Calculated properties

Calculations on lithium copper pyrophosphate in C2/c, #15 with r2SCAN+U yield an average copper spin moment with its induced spin polarisation included of 1 μ_B. With r2SCAN+U, we obtain for Fr2KMoF6 in Fm-3m an average molybdenum spin moment with its induced spin polarisation included of 3 μ_B. With r2SCAN+U, we obtain for SrCuTeO5 in C2/c an average copper spin moment with its induced spin polarisation included of 1 μ_B.